First-principles data

K2 S1 Sb2 Te3 (P1, No. 1); HSE06; volume of the conventional unit cell: 311.5 Å³; number of atoms in the cell: 8
Hf2 Pd1 (I4/mmm, No. 139); r2SCAN+rVV10; volume of the conventional unit cell (Z = 2): 114.2 Å³
Ta3Nb2 (R-3m); HSE06; volume of the conventional unit cell (hexagonal axes): 269.9 Å³; number of atoms in the cell: 15
WO3 (P-421m); CHGNet 0.3.0 (machine-learned potential); volume of the conventional unit cell: 231.9 Å³; number of formula units Z: 4
CsFeF6 (R-3m); HISS; volume of the conventional unit cell (hexagonal axes): 433.0 Å³; number of atoms in the cell: 24; volume per atom: 18.04 Å³
Nb1 Si2 W1 (Pmc21, No. 26); MACE-MPA-0 (machine-learned potential); volume of the conventional unit cell: 118.8 Å³; number of formula units Z: 2
lithium tellurate (Cmmm, No. 65); r2SCAN+rVV10; volume of the conventional unit cell (14 atoms): 153.6 Å³; volume per atom: 10.97 Å³
Hf1 N4 Ti3 (C2/m, No. 12); PBE; volume of the conventional unit cell: 163.0 Å³; number of formula units Z: 2
Co2 Mn1 Mo1 (P42/mmc, No. 131); r2SCAN; volume of the conventional unit cell (Z = 2): 99.60 Å³; volume per atom: 12.45 Å³
beta-manganese monoboride; SevenNet-l3i5 (machine-learned potential); volume of the conventional unit cell (8 atoms): 68.37 Å³
Al1 B8 Mg2 Zr1 (P6/mmm, No. 191); r2SCAN; volume of the conventional unit cell (24 atoms): 227.3 Å³
Ag3 Mg6 Pd1 (P21/m, No. 11); r2SCAN; volume of the conventional unit cell: 363.2 Å³; number of formula units Z: 2
rutile SnO2 (P42/mnm); PBEsol; volume of the conventional unit cell (6 atoms): 73.28 Å³; volume per atom: 12.21 Å³
chromium dihydride (Pnma, No. 62); r2SCAN; volume of the conventional unit cell (12 atoms): 82.20 Å³
Au1 Cu7 O4 (P2/m, No. 10); r2SCAN+rVV10; volume of the conventional unit cell: 159.4 Å³; number of atoms in the cell: 12; volume per atom: 13.29 Å³
Bi1 O3 Sr1 (P21/c, No. 14); r2SCANh; volume of the conventional unit cell (Z = 4): 306.8 Å³
titanium carbide (P63/mmc, No. 194); MACE-MPA-0 (machine-learned potential); volume of the conventional unit cell: 84.73 Å³; number of atoms in the cell: 8
Ge3TeSe2 (P-3m1); r2SCAN+rVV10; volume of the conventional unit cell: 303.2 Å³; number of atoms in the cell: 12
silicon phosphide (Cm, No. 8); vdW-DF3-opt1; volume of the conventional unit cell (Z = 4): 161.8 Å³
Ru2 Sb1 Ta1 (P4/mmm, No. 123); MS2; volume of the conventional unit cell: 63.63 Å³; number of atoms in the cell: 4
HfCuAl (Amm2); r2SCAN; volume of the conventional unit cell (24 atoms): 379.9 Å³
Y5AuSn3 (P63/mcm); r2SCAN; volume of the conventional unit cell: 486.2 Å³; number of formula units Z: 2
rubidium hexafluorohafnate (P-3m1, No. 164); PET-OMat-S (machine-learned potential); volume of the conventional unit cell: 165.5 Å³; number of atoms in the cell: 9
F6 Pb1 Pt1 (R-3m, No. 166); HSE06; volume of the conventional unit cell (hexagonal axes): 335.2 Å³; number of formula units Z: 3; volume per atom: 13.97 Å³